First-principles data

tetragonal Ir4Ag3 (I4/mmm, tetragonal) by PBEsol -> density of states N(E) averaged over approximately EF ± 0.2 eV 0.691 states/eV per atom
monoclinic Cu2HgSnSTe2Se (Cm, monoclinic) by r²SCAN -> density of states N(E) averaged over approximately EF ± 0.2 eV 0.081 states/eV per atom
tetragonal Y2LaNi (P4mm, tetragonal) by LDA -> density of states N(E) averaged over approximately EF ± 0.2 eV 1.483 states/eV per atom, avg. Fermi velocity vF 2.595 10⁵ m/s
orthorhombic In5P2Sb3 (Immm, orthorhombic) by PBEsol -> density of states N(E) averaged over approximately EF ± 0.2 eV 0.515 states/eV per atom
cubic RhRu7 (Fm-3m, cubic) by PBEsol+SOC -> density of states N(E) averaged over approximately EF ± 0.2 eV 0.999 states/eV per atom
trigonal LaSn2 (P-3m1, trigonal) by r²SCAN -> density of states N(E) averaged over approximately EF ± 0.2 eV 0.702 states/eV per atom, avg. Fermi velocity vF 5.407 10⁵ m/s, isotropically averaged Drude plasma energy 4.874 eV, ħω_p,ab 5.408 eV, ωp ∥ c 3.575 eV, (ρλ)_avg over directions 14.23 10⁻¹⁶ Ω m²
Y2Al3Si2 (C2/m), -3.6% biaxial strain in the (100) plane by mBEEF -> density of states N(E) averaged over approximately EF ± 0.2 eV 0.271 states/eV per atom
monoclinic VP4 (C2/c, monoclinic) by MS1 -> density of states N(E) averaged over approximately EF ± 0.2 eV 0.463 states/eV per atom